DFT results

Formula, Symmetry, Method, Result, experimental value
SrNiSi3, I4mm, PBEsol, G 63 GPa; modulus of elasticity in tension 156 GPa, -
rhombohedral CuF6Ni, "R-3, No. 148", r2SCAN+U, G 45.9 GPa; modulus of elasticity in tension 103 GPa; transverse contraction ratio 0.12; crystallographic density D_x 4.37 g/cm³; hydrostatic bulk modulus 40.1 GPa; universal elastic anisotropy index 2.5, -
tetragonal CaHfIr2Ta, "I-4m2, No. 119", r2SCAN, G 47.5 GPa; modulus of elasticity in tension 129 GPa; transverse contraction ratio 0.36; crystallographic density D_x 12.3 g/cm³; hydrostatic bulk modulus 149 GPa; universal elastic anisotropy index 0.32, -
hexagonal Ac2CuGa3, "P6/mmm, No. 191", r2SCAN, G 26 GPa; modulus of elasticity in tension 69 GPa, -
tetragonal Fe4Ge, "I4/m, No. 87", r2SCAN, G 56 GPa, -
C15b Cu4MgSn, -, r2SCAN, G 64 GPa; modulus of elasticity in tension 162 GPa, -
YZrS3, Pnma, r2SCAN, G 46.6 GPa; modulus of elasticity in tension 120 GPa; transverse contraction ratio 0.29; crystallographic density D_x 4.58 g/cm³; hydrostatic bulk modulus 92.5 GPa; universal elastic anisotropy index 1.3, -
hexagonal Ge3Si2Y3, "P-62m, No. 189", r2SCAN, G 50.1 GPa; modulus of elasticity in tension 124 GPa; transverse contraction ratio 0.24; crystallographic density D_x 5.38 g/cm³; hydrostatic bulk modulus 79.8 GPa; universal elastic anisotropy index 0.21, -
tetragonal La2MgN2, "I4/mmm, No. 139", r2SCAN, G 56.1 GPa; modulus of elasticity in tension 140 GPa; transverse contraction ratio 0.25; crystallographic density D_x 5.62 g/cm³; hydrostatic bulk modulus 90.8 GPa; universal elastic anisotropy index 0.24, -
La6Zn5In, Cmmm, r2SCAN, G 22.6 GPa; modulus of elasticity in tension 58.6 GPa; transverse contraction ratio 0.30; crystallographic density D_x 6.47 g/cm³; hydrostatic bulk modulus 47.8 GPa; universal elastic anisotropy index 1.5, -
rhombohedral TaW3, "R-3m, No. 166", r2SCAN, G 131 GPa; modulus of elasticity in tension 341 GPa; transverse contraction ratio 0.30; crystallographic density D_x 18.6 g/cm³; hydrostatic bulk modulus 291 GPa; universal elastic anisotropy index 0.09, -
Ba2MoO5, Pnma, r2SCAN+rVV10, G 48 GPa; modulus of elasticity in tension 124 GPa, -
hcp Zr, -, r2SCAN, G 41 GPa; modulus of elasticity in tension 108 GPa, "shear modulus = 34.5 GPa (hcp), Young's modulus = 95 GPa (293 K)"
tetragonal HfSi2Ta2, "P4/mbm, No. 127", r2SCAN, G 133 GPa; modulus of elasticity in tension 327 GPa; transverse contraction ratio 0.23; crystallographic density D_x 12.2 g/cm³; hydrostatic bulk modulus 200 GPa; universal elastic anisotropy index 0.08, -
orthorhombic B2Ir2Sr, "Fddd, No. 70", r2SCAN, G 72.6 GPa; modulus of elasticity in tension 192 GPa; transverse contraction ratio 0.32; crystallographic density D_x 10.7 g/cm³; hydrostatic bulk modulus 178 GPa; universal elastic anisotropy index 0.74, -
tetragonal CuSiZr4, "P4/mcc, No. 124", r2SCAN, G 39.5 GPa; modulus of elasticity in tension 107 GPa; transverse contraction ratio 0.35; crystallographic density D_x 6.55 g/cm³; hydrostatic bulk modulus 117 GPa, -
orthorhombic CsHf2LuO6, "Pmm2, No. 25", r2SCAN, G 24 GPa; modulus of elasticity in tension 62 GPa, -
hexagonal O3RaTi, "P63/mmc, No. 194", r2SCAN+rVV10, G 85 GPa; modulus of elasticity in tension 216 GPa, -
tetragonal FeMoNb4, "P4/mmm, No. 123", r2SCAN, G 63.5 GPa; modulus of elasticity in tension 171 GPa; transverse contraction ratio 0.35; crystallographic density D_x 8.77 g/cm³; hydrostatic bulk modulus 189 GPa; universal elastic anisotropy index 0.28, -
trigonal Al3MnRu2, "P-3m1, No. 164", r2SCAN, G 113 GPa; modulus of elasticity in tension 280 GPa, -
CuCd2(PO4)2, P-1, r2SCAN, G 29.6 GPa; modulus of elasticity in tension 79.4 GPa; transverse contraction ratio 0.34; crystallographic density D_x 4.83 g/cm³; hydrostatic bulk modulus 76.6 GPa; universal elastic anisotropy index 1.3, -
tetragonal Cu3NiZn2, "P4/mmm, No. 123", r2SCAN, G 56 GPa; modulus of elasticity in tension 149 GPa, -
monoclinic C12H9GdN2O8, "Cc, No. 9", r2SCAN+rVV10, G 11.3 GPa; modulus of elasticity in tension 29.6 GPa; transverse contraction ratio 0.31; crystallographic density D_x 2.39 g/cm³; hydrostatic bulk modulus 25.3 GPa; universal elastic anisotropy index 1.8, -
monoclinic C6H7IO3, "P21, No. 4", r2SCAN+rVV10, G 7.2 GPa; modulus of elasticity in tension 18.7 GPa; transverse contraction ratio 0.29; crystallographic density D_x 2.36 g/cm³; hydrostatic bulk modulus 14.3 GPa; universal elastic anisotropy index 3.2, -